First-principles data

[r2SCAN meta-GGA] orthorhombic FeIr₅Al₆ [Cmmm]: E_hull = 0.0 meV atom⁻¹, E_coh = 6.09 eV atom⁻¹, density of states at the Fermi level = 0.11 per eV per atom, bare electronic specific heat coefficient γ = 3.2 mJ/(mol K²), ρ = 12.47 g/cm^3, energy of formation including the spin-orbit interaction = -0.911 eV atom⁻¹
[r2SCAN meta-GGA] hexagonal ScMgZn₄ [P6/mmm]: E_hull = 0.0 meV atom⁻¹, E_coh = 2.23 eV atom⁻¹, density of states at the Fermi level = 0.47 per eV per atom, bare electronic specific heat coefficient γ = 6.60 mJ/(mol K²), ρ = 5.45 g/cm^3